Calculated properties

We ran r2SCAN+DMFT at 600 K with a fixed double counting, paramagnetic, from the conductivity under 0.5 eV on MnFe8 (I4/mmm) and found that its effective plasma frequency ω_p from the DMFT optical spectral weight below 0.5 eV is 5.32 eV.
We ran r2SCAN+SOC on a neutral native arsenic interstitial (As_i) in YPtAs (P63/mmc) (36 atoms per supercell, pure elements as reference) (remark: doubtful: it includes the strain energy of another functional's geometry) and found that its defect formation enthalpy ΔH_f is 1.54 eV.
We ran r2SCAN on Hf6Zn6O (Fd-3m) and found that its density of states at the Fermi energy including spin-orbit interaction is 0.79 per eV per atom and its cohesion energy calculated with SO coupling is 4.36 eV/atom.
When CsYSe2 (P63/mmc) is calculated with r2SCAN, the E_form is -2.03 eV/atom.
We ran r2SCAN+rVV10 with HSE06 band edges on antiperovskite Na3OCl (100) on cubic AgSbF6 (100) and found that its valence band discontinuity ΔE_v (positive if higher in Na3OCl) is 2.47 eV and its conduction band discontinuity ΔE_c (positive if higher in Na3OCl) is 2.80 eV.
We ran r2SCAN+U on Ba2La3Cr3Ti2O15 (Cmmm) and found that its electron band mass is 2.60 m_e.
We ran PBEsol on NiGaSe2 (P-4m2) and found that its lowest Γ-point phonon frequency excluding acoustic modes (imaginary reported as negative) is 75.66 cm-1.
When the Se 3d photoelectron line of Sr6Se5S (C2/m) (reference: 2H-NbSe2, in space group 194) is calculated with r2SCAN, the binding energy relative to the valence band maximum is 52.41 eV, the core-level binding energy shift is -0.69 eV, the initial-state contribution to the core-level shift is -1.82 eV and the final-state relaxation component of ΔBE is 1.14 eV.